Task: estimate the DFT (r2SCAN) result for manganese zinc carbide (Mn$_{2}$ZnC) (R3m).
Answer: heat of formation -0.06 eV/atom